{"compound": "Li4Ca2Si2S3", "space_group": "R-3m", "method": "DFT (r2SCAN)", "total magnetic moment [μB per formula unit]": 0.00}
{"compound": "MnLaSrSbO6", "space_group": "Pc", "method": "r2SCAN+U", "total magnetic moment [μB per formula unit]": 0.00}
{"compound": "Ir3Y2Li", "space_group": "P6_3/mmc", "method": "DFT (r2SCAN)", "total magnetic moment [μB per formula unit]": 0.00}
{"compound": "TiMgTeO6", "space_group": "P4_2nm", "method": "PBE0", "total magnetic moment [μB per formula unit]": 0.00}
{"compound": "rhombohedral DyOF", "method": "DFT (PBEsol)", "remark": "other calculations of this phase find no net moment", "total magnetic moment [μB per formula unit]": 5.00}
{"compound": "Zr6MnSi2", "space_group": "P-62m", "method": "DFT (r2SCAN)", "total magnetic moment [μB per formula unit]": 2.20}
{"compound": "CeNaRb2F6", "space_group": "Fm-3m", "method": "r2SCAN+U", "remark": "the magnetic order is undecided", "total magnetic moment [μB per formula unit]": 1.0}
{"compound": "ZnK3RbO3", "space_group": "P1", "method": "DFT (PBEsol)", "total magnetic moment [μB per formula unit]": 0.00}
{"compound": "MoMg2N3", "space_group": "C2/m", "method": "DFT (r2SCAN)", "total magnetic moment [μB per formula unit]": 0.00}
{"compound": "VTiPb2O6", "space_group": "Ima2", "method": "r2SCAN+U", "total magnetic moment [μB per formula unit]": 0.00}
{"compound": "NiCoZrSi2", "space_group": "I-4m2", "method": "DFT (PBEsol)", "remark": "doubtful; other calculations of this phase find no net moment", "total magnetic moment [μB per formula unit]": 0.53}
{"compound": "ZnCoTi6", "space_group": "I4/mmm", "method": "DFT (r2SCAN)", "total magnetic moment [μB per formula unit]": 0.00}
{"compound": "Zr3Y2Si4", "space_group": "P2_1/c", "method": "DFT (r2SCAN)", "total magnetic moment [μB per formula unit]": 0.00}
{"compound": "AgCuBr4", "space_group": "P42/m", "method": "r2SCAN+rVV10", "total magnetic moment [μB per formula unit]": 0.00}
{"compound": "Fe2Ge", "space_group": "P-3m1", "method": "DFT (r2SCAN)", "total magnetic moment [μB per formula unit]": 5.15}
{"compound": "Hf5Ge3", "space_group": "P6_3/mcm", "method": "DFT (r2SCAN)", "total magnetic moment [μB per formula unit]": 0.00}